Computed values

DFT-r2SCAN predicts that VNi3Al2 in P4/mmm has a σ_abs/V for a small spherical nanoparticle in water at λ = 400–700 nm of 15 μm²/μm³ and a σ_abs/V for a small spherical nanoparticle in water at λ = 700–1350 nm of 6.9 μm²/μm³.
DFT-r2SCAN gives ScHf2Al6 in P6/mmm a σ_abs/V for a small spherical nanoparticle in water at λ = 400–700 nm of 10 μm²/μm³ and a σ_abs/V for a small spherical nanoparticle in water at λ = 700–1350 nm of 5.3 μm²/μm³.
DFT-r2SCAN gives Mn5SiP2 in Immm, No. 71 a σ_abs/V for a small spherical nanoparticle in water at λ = 400–700 nm of 16 μm²/μm³ and a σ_abs/V for a small spherical nanoparticle in water at λ = 700–1350 nm of 5.8 μm²/μm³.
DFT-r2SCAN predicts that Ti6MoRu in I4/mmm, No. 139 has a σ_abs/V for a small spherical nanoparticle in water at λ = 400–700 nm of 11 μm²/μm³ and a σ_abs/V for a small spherical nanoparticle in water at λ = 700–1350 nm of 5.0 μm²/μm³.